According to r2SCAN, Pt₁₁HfB₃ [P6̄m2] has a unit-cell volume of 211.6 Å³ and a number of atoms in the cell of 15. At the r2SCAN level, RbNiPuS3 [Cmcm] shows a unit-cell volume (Z = 4) of 595.4 Å³ and a volume per atom of 24.81 Å³. At the HSE06 level, ZnLaAsN [R3m] shows a unit-cell volume (hexagonal axes) of 252.7 Å³ and a number of formula units Z of 3. According to MACE-MPA-0 (machine-learned potential), SrAl2PbO6 [R32] has a unit-cell volume (hexagonal axes, 30 atoms) of 333.1 Å³ and a volume per atom of 11.10 Å³. At the PBEsol level, PtFeAs₆ [C2/m] shows a unit-cell volume of 585.6 Å³ and a number of formula units Z of 4. At the PBEsol level, Bi₂Zn₂Sr [C2/m] shows a unit-cell volume (10 atoms) of 284.4 Å³. According to r2SCAN, Ga₂ZnAuCu₅ [Cmc2₁] has a unit-cell volume (36 atoms) of 490.7 Å³ and a volume per atom of 13.63 Å³. According to PBE, In₂PSb [R3̄m] has a unit-cell volume (hexagonal axes) of 300.7 Å³ and a number of formula units Z of 3.